LaZn2AlSi (Imm2) / DFT (r2SCAN) / D(E_F): 0.24 per eV per atom
Cs2LiScAs2 (P-4m2) / hybrid DFT (HSE06) / calculated electronic band gap: 2.06 eV
Ba4Os6O18Cl (I23) / DFT (r2SCAN) / bulk modulus: 128 GPa
ZrTi2Ni2Pd2As4 (Pm) / DFT (r2SCAN) / worst-axis ρ_0λ: 144 ×10⁻¹⁶ Ω m²